Simulation summary

CrTeI (Pmma, No. 51) by r²SCAN+rVV10 => cell volume (Z = 2) 174.8 Å³
Sr2SnTiO6 (Pmm2, No. 25) by PW91 => cell volume 132.6 Å³, number of formula units Z 1
L12 Cu3Au by LAK => cell volume 55.68 Å³, number of formula units Z 1
V2TaNbSe8 (C2/m, No. 12) by DFT (LDA) => cell volume 463.8 Å³, number of formula units Z 2
Au (Fm-3m) by PBEsol+D3(BJ) => cell volume 65.59 Å³, number of atoms in the cell 4
Ti2MoN3 (Immm, No. 71) by DFT-PBEsol => cell volume (Z = 2) 113.4 Å³, volume per atom 9.453 Å³
Zn4S2SeTe (R3m, No. 160) by DFT-PBEsol => cell volume (hexagonal axes, 24 atoms) 541.9 Å³
Ba2GaH6(BH4) (R3m, No. 160) by DFT-PBE => cell volume (hexagonal axes) 475.4 Å³, number of atoms in the cell 42, volume per atom 11.32 Å³
TaNb2Ru3Ni3Cu3 (P-1, No. 2) by DFT-r2SCAN => cell volume 158.3 Å³, number of atoms in the cell 12, volume per atom 13.19 Å³
KYNiCl6 (P312, No. 149) by DFT-PBEsol => cell volume 250.1 Å³, number of formula units Z 1, volume per atom 27.78 Å³
Mg2Rh (C2/c, No. 15) by HISS => cell volume (Z = 4) 195.0 Å³
Li2Ba2PSb (P-6m2) by DFT-PBEsol => cell volume (6 atoms) 167.4 Å³
CdZn4STe4 (Imm2, No. 44) by DFT-r2SCAN => cell volume 556.0 Å³, number of formula units Z 2, volume per atom 27.80 Å³
alpha-Sr3(PO4)2 (R-3m) by vdW-DF-cx => cell volume (hexagonal axes) 494.5 Å³, number of formula units Z 3
tetragonal CaTiO3 (I4/mcm) by DFT-PBEsol => cell volume (20 atoms) 221.1 Å³
TaHfN2 (Imm2, No. 44) by PET-OMAD-S (machine-learned potential) => cell volume (Z = 2) 88.98 Å³, volume per atom 11.12 Å³
UBrCl2 (Cmcm) by r²SCAN+rVV10 => cell volume (Z = 4) 409.4 Å³, volume per atom 25.59 Å³
B2 PdCu by DFT-r2SCAN => cell volume (Z = 1) 26.47 Å³
Ca5Al2Sb6 (Pbam, No. 55) by DFT-r2SCAN => cell volume 762.6 Å³, number of atoms in the cell 26
NbCr2Se2S4 (Cm) by r²SCAN+rVV10 => cell volume (18 atoms) 352.0 Å³
Y10HfN12 (I4mm, No. 107) by DFT-r2SCAN => cell volume 1346 Å³, number of formula units Z 4
α-MoB2 by optB86b-vdW => cell volume (Z = 1) 26.36 Å³
AlNbO4 (P-4m2, No. 115) by PET-OMat-S (machine-learned potential) => cell volume 61.52 Å³, number of formula units Z 1
BaTi2As2O (P4/mmm, No. 123) by DFT-r2SCAN => cell volume (Z = 1) 120.9 Å³